Simulation summary

With r²SCAN+rVV10, we obtain for CsHfIO<sub>6</sub> (Imma, no. 74) a volume of the unit cell (36 atoms) of 567.4 Å³.
With r²SCAN+rVV10, we obtain for 1T-VCl2 (P-3m1) a conventional cell volume (Z = 1) of 63.27 Å³ and a volume per atom of 21.09 Å³.
With HSE06+D3, we obtain for YBiO<sub>4</sub> (I4<sub>1</sub>/a, no. 88) a unit cell volume of 306.0 Å³, a number of formula units Z of 4 and a volume per atom of 12.75 Å³.
Calculations on Zn<sub>3</sub>TiO<sub>5</sub> (P6<sub>3</sub>/mmc, no. 194) with r2SCAN meta-GGA yield a cell volume of 222.8 Å³ and a number of formula units Z of 2.
Calculations on Rb<sub>2</sub>AuI (R-3m, no. 166) with BLYP yield a unit cell volume (hexagonal axes, 12 atoms) of 633.0 Å³.
Calculations on Bi<sub>2</sub>AsSe<sub>2</sub> (C2/m, no. 12) with DFT (PBEsol) yield a unit cell volume of 534.9 Å³, a number of formula units Z of 4 and a volume per atom of 26.75 Å³.
Calculations on PtAgRu<sub>6</sub> (P4/mmm, no. 123) with HSE06 hybrid DFT yield a unit cell volume (Z = 1) of 110.8 Å³ and a volume per atom of 13.85 Å³.
With r2SCAN meta-GGA, we obtain for WTcIr2 (Ama2) a unit cell volume (16 atoms) of 231.5 Å³.
Calculations on Cu2ZnSnS4 (C2) with r2SCAN meta-GGA yield a unit cell volume (Z = 2) of 317.0 Å³.
Calculations on MnAl<sub>3</sub> (I4/mmm, no. 139) with r2SCAN meta-GGA yield a unit cell volume (16 atoms) of 234.6 Å³ and a volume per atom of 14.66 Å³.
With r2SCAN meta-GGA, we obtain for β-sodium trioxovanadate(V) a unit cell volume (20 atoms) of 272.6 Å³ and a volume per atom of 13.63 Å³.
With r2SCAN meta-GGA, we obtain for LaNiGe (P6<sub>3</sub>/mmc, no. 194) a unit-cell volume of 127.5 Å³ and a number of atoms in the cell of 6.
With r²SCAN+U, we obtain for LiNiRuO4 (P2/m) a unit cell volume (Z = 1) of 74.90 Å³.
Calculations on 4H-Ge (P63/mmc) with GFN1-xTB (tight binding) yield a unit cell volume (8 atoms) of 194.8 Å³ and a volume per atom of 24.35 Å³.
Calculations on LiCaF<sub>3</sub> (Pnma, no. 62) with r²SCAN+rVV10 yield a unit cell volume (20 atoms) of 213.0 Å³.
With r2SCAN meta-GGA, we obtain for Sr<sub>4</sub>Ca<sub>2</sub>Pb<sub>2</sub>NF (I4/mmm, no. 139) a cell volume of 545.4 Å³, a number of atoms in the cell of 20 and a volume per atom of 27.27 Å³.